First-principles data

## O20PdTi9 in I-4, #82
r²SCAN results
total spin moment: 0.00 μB per formula unit

## K2BeBr4 in P21/m
r²SCAN results
total spin moment per formula unit: 0.00 μB

## K2NiF4-type Ca2GeO4
r2SCAN0 results
magnetic moment per formula unit: 0.00 μB

## As2CdCuHgO8 in P1, #1
PBEsol results
remark: another spin order may be lower
magnetic moment: 1.00 μB/formula unit

## Mg9MnO10 in Cmmm, #65
r2SCAN+U results
total magnetization per formula unit: 0.00 Bohr magnetons

## Li3SbO4 in P2/c
r²SCAN results
magnetic moment per formula unit: 0.00 μB

## AsNiSe in Pmn2_1, #31
r2SCAN+rVV10 results
magnetic moment per formula unit: 0.00 μB

## Nb5Se2 in I4/mmm
rev-vdW-DF2 results
net magnetic moment: 0.00 μB per formula unit